NiPtAs (P-62m); r2SCAN; total magnetic moment: 0.00 μB per formula unit
Ca2MnSbO6 (C2/m); vdW-DF-cx+U (remark: not the ground state); total magnetic moment: 4.0 μB per formula unit